First-principles data

Calculations on Sr$_2$Ag$_4$Zn$_5$ in Fmmm with DFT-r2SCAN yield an elastic modulus c$_{11}$ of 84.4 GPa, an elastic modulus c$_{12}$ of 41.2 GPa, an elastic modulus c$_{13}$ of 61.3 GPa, an elastic modulus c$_{22}$ of 75.4 GPa, an elastic modulus c$_{23}$ of 46.9 GPa and an elastic modulus c$_{33}$ of 97.0 GPa. With DFT-r2SCAN, we obtain for CaMg2Rh in Pnma an elastic modulus c$_{44}$ of 28.1 GPa, an elastic modulus c$_{55}$ of 23.1 GPa and an elastic modulus c$_{66}$ of 37.1 GPa. With DFT-r2SCAN, we obtain for BaAg4Si2 in Cmmm an elastic modulus c$_{44}$ of 47.6 GPa, an elastic modulus c$_{55}$ of 25.2 GPa and an elastic modulus c$_{66}$ of 38.7 GPa. Calculations on Ni$_7$Ir$_3$ in C2/m with DFT-r2SCAN yield an elastic modulus c$_{11}$ of 408 GPa, an elastic modulus c$_{12}$ of 205 GPa, an elastic modulus c$_{13}$ of 135 GPa, an elastic modulus c$_{22}$ of 348 GPa, an elastic modulus c$_{23}$ of 194 GPa and an elastic modulus c$_{33}$ of 397 GPa. With r2SCAN+rVV10, we obtain for La$_6$Co$_2$N in C2/m an elastic modulus c$_{44}$ of 6.0 GPa, an elastic modulus c$_{55}$ of 16.8 GPa, an elastic modulus c$_{66}$ of 8.3 GPa, an elastic modulus c$_{15}$ of 6.8 GPa, an elastic modulus c$_{25}$ of 7.7 GPa and an elastic modulus c$_{35}$ of 16.2 GPa. With DFT-r2SCAN, we obtain for Fe$_3$Pd$_4$ in C2/m an elastic modulus c$_{44}$ of 83.1 GPa, an elastic modulus c$_{55}$ of 58.6 GPa, an elastic modulus c$_{66}$ of 82.0 GPa, an elastic modulus c$_{15}$ of -22.4 GPa, an elastic modulus c$_{25}$ of -11.7 GPa and an elastic modulus c$_{35}$ of 25.3 GPa. With r2SCAN+rVV10, we obtain for Ag$_2$HgSnTeS$_3$ in Cm an elastic modulus c$_{11}$ of 77.2 GPa, an elastic modulus c$_{12}$ of 25.5 GPa, an elastic modulus c$_{13}$ of 44.4 GPa, an elastic modulus c$_{22}$ of 62.3 GPa, an elastic modulus c$_{23}$ of 37.8 GPa and an elastic modulus c$_{33}$ of 60.4 GPa. Calculations on Hf3Zr2Al in Cmmm with DFT-r2SCAN yield an elastic modulus c$_{44}$ of 56.3 GPa, an elastic modulus c$_{55}$ of 78.7 GPa and an elastic modulus c$_{66}$ of 57.4 GPa. Calculations on RbPbIO$_6$ in P6$_3$22 with DFT-r2SCAN yield an elastic modulus c$_{11}$ of 128 GPa, an elastic modulus c$_{12}$ of 79.1 GPa, an elastic modulus c$_{13}$ of 17.8 GPa, an elastic modulus c$_{33}$ of 38.8 GPa and an elastic modulus c$_{44}$ of 13.1 GPa. Calculations on Sr$_3$V$_2$O$_6$ in P$\bar{1}$ with r2SCAN+U yield an elastic modulus c$_{11}$ of 174 GPa, an elastic modulus c$_{12}$ of 110 GPa, an elastic modulus c$_{13}$ of 82.2 GPa, an elastic modulus c$_{22}$ of 156 GPa, an elastic modulus c$_{23}$ of 104 GPa and an elastic modulus c$_{33}$ of 175 GPa. With DFT-r2SCAN, we obtain for Zr$_2$WSi$_2$ in P4/mbm an elastic modulus c$_{11}$ of 328 GPa, an elastic modulus c$_{12}$ of 134 GPa, an elastic modulus c$_{13}$ of 113 GPa, an elastic modulus c$_{33}$ of 263 GPa, an elastic modulus c$_{44}$ of 145 GPa and an elastic modulus c$_{66}$ of 123 GPa. Calculations on Ca$_2$RuCu$_3$Ge$_4$ in P$\bar{4}$m2 with DFT-r2SCAN yield an elastic modulus c$_{13}$ of 79.8 GPa, an elastic modulus c$_{33}$ of 156 GPa and an elastic modulus c$_{66}$ of 36.5 GPa. Calculations on Ba$_2$AuSn$_2$ in C2/m with DFT-r2SCAN yield an elastic modulus c$_{46}$ of -2.2 GPa. With DFT-r2SCAN, we obtain for ScTa$_3$C$_4$ in Cmmm an elastic modulus c$_{11}$ of 571 GPa, an elastic modulus c$_{12}$ of 124 GPa, an elastic modulus c$_{13}$ of 183 GPa, an elastic modulus c$_{22}$ of 651 GPa, an elastic modulus c$_{23}$ of 120 GPa and an elastic modulus c$_{33}$ of 585 GPa. With r2SCAN+rVV10, we obtain for HgC$_4$N$_3$H$_5$Cl$_2$ in P2$_1$/m an elastic modulus c$_{44}$ of 8.3 GPa, an elastic modulus c$_{55}$ of 3.2 GPa, an elastic modulus c$_{66}$ of 6.7 GPa, an elastic modulus c$_{15}$ of 0.3 GPa, an elastic modulus c$_{25}$ of 1.2 GPa and an elastic modulus c$_{35}$ of -3.8 GPa. With DFT-r2SCAN, we obtain for Tl6TeO12 in R-3 an elastic modulus c$_{15}$ of 9.6 GPa.